Simulation summary

## BaBi2Ta2O9 in I4/mmm, holes
r2SCAN with spin–orbit coupling results
Seebeck coefficient at 900 K (doping 1e+18 per cm³): 784 μV/K
Seebeck coefficient at 900 K (doping 1e+19 per cm³): 586 μV/K
Seebeck coefficient at 900 K (doping 1e+20 per cm³): 388 μV/K
Seebeck coefficient at 900 K (doping 1e+21 per cm³): 197 μV/K

## lithium azide (LiN3) in C2/m, (010) surface, 9.9 Å film
r2SCAN+rVV10 results
surface electron affinity: 1.77 eV

## Pd5Co2SiGe3 in P3m1, No. 156
PBEsol results
density: 9.439 g/cm³
mean distance to the nearest neighbour: 2.457 Å
lattice constant a: 4.047 Å
lattice constant c: 11.11 Å
mean distance from the Pd site to its first shell of neighbours: 2.729 Å

## AgZnPO4 in P21, No. 4, V_O, Wyckoff position 2a (0.23, 0.17, 0.68)
r2SCAN with HSE06 band edges results
remark: further charges may be stable
zero phonon line (electron capture at charge +2): 2.23 eV
relaxation energy (electron capture at charge +2): 1.26 eV
mean phonon energy (electron capture at charge +2): 48 meV
classical barrier to nonradiative capture (electron capture at charge +2): 0.19 eV
emission peak if radiative (electron capture at charge +2): 0.98 eV
emission width at 300 K (electron capture at charge +2): 0.68 eV

## C13H16O in Cc, No. 9
r2SCAN with spin–orbit coupling results
valence spin splitting: 0.00 meV
conduction spin splitting: 0.00 meV

## BaCrF6 in C2/m
r2SCAN+U results
magnetisation: 0.21 T

## Rh2Cu3 in R-3m
LAK results
energy of formation: 0.14 eV per atom

## C18H16N2O2S2 in P-1, No. 2
r2SCAN with spin–orbit coupling results
r2SCAN gap with the coupling: 2.99 eV

## La4PdPtI2 in P2/m
r2SCAN+rVV10 results
absorption of a small sphere in water (400 to 700 nm): 23 μm²/μm³
absorption of a small sphere in water (700 to 1350 nm): 8.8 μm²/μm³

## scandium ruthenium silicide Sc3Ru2Si in P4/mmm, No. 123
PET-OMat-S (machine-learned potential) results
lowest optical phonon at the zone centre (negative if imaginary): 115.9 cm⁻¹

## Zn2Ge2As3P in C2, No. 5, electrons
r2SCAN with spin–orbit coupling results
remark: The undoped crystal's own electrons and holes change the coefficient by 10 μV/K or more up to 10¹⁸ per cm³ at 900 K, and the second set's often at heavier doping and lower temperature too. Those values hang on the gap, and on giving electrons and holes the same relaxation time. r2SCAN usually makes a gap too narrow. HSE06 gives these bands a gap of 1.30 eV
Seebeck coefficient at 900 K (doping 1e+18 per cm³): -571 μV/K
Seebeck coefficient at 900 K (doping 1e+19 per cm³): -399 μV/K
Seebeck coefficient at 900 K (doping 1e+20 per cm³): -232 μV/K
Seebeck coefficient at 900 K (doping 1e+21 per cm³): -106 μV/K

## C26H20B2Cl2N4O4 in P-1, No. 2
r2SCAN+rVV10 results
mean Bader charge (C): 0.12 e
mean Bader charge (H): 0.19 e
mean Bader charge (B): 2.31 e
mean Bader charge (O): -1.45 e
mean Bader charge (N): -1.28 e
mean Bader charge (Cl): -0.28 e